With r²SCAN, we obtain for Sc$_4$FeCo in P4/mmm, no. 123 a magnetic moment per atom of 0.15 μB/atom.
Calculations on KWF$_6$ in P$\bar{1}$, no. 2 with r2SCAN+U yield a magnetic moment per atom of 0.12 μB/atom.
Calculations on MnFeIn$_2$ in P4/mmm, no. 123 with r²SCAN yield a magnetic moment per atom of 0.00 μB/atom.
With r²SCAN, we obtain for TaMo$_2$Fe$_9$ in R$\bar{3}$m, no. 166 a magnetic moment per atom of 1.76 μB/atom.
Calculations on Fe$_3$GaN in R$\bar{3}$m, no. 166 with r²SCAN yield a magnetic moment per atom of 0.00 μB/atom.
With r²SCAN, we obtain for La$_2$Ni$_3$IrP$_4$ in P$\bar{4}$m2, no. 115 a magnetic moment per atom of 0.13 μB/atom.
Calculations on Y$_4$FeZn in C2/c, no. 15 with r²SCAN yield a magnetic moment per atom of 0.00 μB/atom.
Calculations on La$_8$RhGe$_5$ in I$\bar{4}$, no. 82 with r²SCAN yield a magnetic moment per atom of 0.04 μB/atom.
Calculations on Fe2RhSi in P4mm with r²SCAN yield a magnetic moment per atom of 1.28 μB/atom.
Calculations on Y$_2$FeO$_4$ in I4/mmm, no. 139 with WC yield a magnetic moment per atom of 0.41 μB/atom.
With r²SCAN, we obtain for Gd$_2$RuB$_6$ in Pbam, no. 55 a magnetic moment per atom of 1.56 μB/atom.
With r²SCAN, we obtain for UMnAsN in P4/nmm, no. 129 a magnetic moment per atom of 0.00 μB/atom.
Calculations on Pd$_6$Sn$_2$Ge in P$\bar{6}$2m, no. 189 with r²SCAN yield a magnetic moment per atom of 0.00 μB/atom.
Calculations on CuSnO$_3$ in Pnma, no. 62 with GGA-PBEsol yield a magnetic moment per atom of 0.20 μB/atom.
Calculations on TaTiMn$_4$Al$_2$ in P4/mmm, no. 123 with DFT-LDA yield a magnetic moment per atom of 0.61 μB/atom.
With r2SCAN+rVV10, we obtain for SnSi$_2$O$_5$ in P$\bar{1}$, no. 2 a magnetic moment per atom of 0.00 μB/atom.
Calculations on Ba2Pd12Ge7 in P-6 with r²SCAN yield a magnetic moment per atom of 0.00 μB/atom.
With r²SCAN, we obtain for CaYMnZrO6 in Cc a magnetic moment per atom of 0.40 μB/atom.
Calculations on CuCl2 in P21/c with MN15 yield a magnetic moment per atom of 0.33 μB/atom.
Calculations on FeAg8 in I4/mmm with DFT-LDA yield a magnetic moment per atom of 0.32 μB/atom.
With r²SCAN, we obtain for β-Cu2V2O7 in C2/c a magnetic moment per atom of 0.00 μB/atom.
With r2SCANh, we obtain for rutile SnO2 in P42/mnm a magnetic moment per atom of 0.00 μB/atom.
Calculations on Hf$_3$WN$_6$ in R3, no. 146 with r²SCAN yield a magnetic moment per atom of 0.00 μB/atom.
Calculations on PbTa$_2$O$_6$ in R$\bar{3}$m, no. 166 with r2SCANh yield a magnetic moment per atom of 0.00 μB/atom.
Calculations on Th$_2$Fe$_3$Pd$_{15}$ in P4/mmm, no. 123 with r²SCAN yield a magnetic moment per atom of 0.00 μB/atom.
With rSCAN, we obtain for MnBiNO in P4/nmm (at 12 GPa) a magnetic moment per atom of 0.79 μB/atom.
With r²SCAN, we obtain for Ta$_2$Ni$_3$Rh$_3$ in Pmmm, no. 47 a magnetic moment per atom of 0.00 μB/atom.
With MS1, we obtain for Fe$_3$Cu$_2$Co$_2$ in C2/m, no. 12 a magnetic moment per atom of 1.63 μB/atom.
With GGA-PBEsol, we obtain for Mn$_2$ZnC (11$\bar{2}$0) in R3m, no. 160 (film thickness 8.4 Å) a magnetic moment per atom of 0.95 μB/atom.
Calculations on SrMg3Cr8F48 in P-1 with r2SCAN+U+rVV10 (remark: the magnetic order is undecided) yield a magnetic moment per atom of 0.13 μB/atom.
Calculations on MnGe$_2$I$_6$ in C2/m, no. 12 (at the lattice parameters of MgGe$_2$I$_6$) with SCAN+rVV10 yield a magnetic moment per atom of 0.56 μB/atom.
With r²SCAN, we obtain for Cu2NiS3 in Imm2 a magnetic moment per atom of 0.00 μB/atom.